B2 ScRh in Pm-3m
functional: PET-OMat (a learned potential that was trained on PBE), at its own relaxed structure and not DFT's
cell volume V (Z = 1): 33.76 Å³

Cs2W3O9(TeO3) in P63
functional: BEEF-vdW
cell volume V: 625.0 Å³
number of formula units Z: 2

SiO₂ in P6₃22
functional: rigid-ion Morse (force field)
remark: doubtful
unit cell volume (12 atoms): 204.1 Å³

Ca₈Zn₃Ag in P422
functional: PET-MAD-S 1.6 (machine-learned potential)
unit cell volume (Z = 1): 372.6 Å³

La2W in I4/mmm
functional: PET-MAD-S 1.6 (machine-learned potential)
conventional cell volume (Z = 2): 167.5 Å³

Cs4H4TeS3 in Cm
functional: DFT (PBEsol)
unit cell volume (24 atoms): 660.0 Å³
volume per atom: 27.50 Å³

NiInSn in Ima2
functional: DFT (r2SCAN)
cell volume (Z = 4): 221.4 Å³

Na₅Fe₄O₈ in P1
functional: r2SCAN+rVV10
cell volume: 219.1 Å³
number of formula units Z: 1
volume per atom: 12.89 Å³